| Crystal | Space group | System | Theory | Remark | Largest on-site spin moment [μB] |
|---|---|---|---|---|---|
| C1 Mn2 | No. 58 | moments aligned ↑↑↓↓ | OFR2 | doubtful: the result may owe much to the strain of another method's geometry | 1.174 |
| Mo1 Se8 Ti2 Zr1 | No. 12 | under biaxial strain of -1.5% in the (100) plane | HISS | - | 1.988 |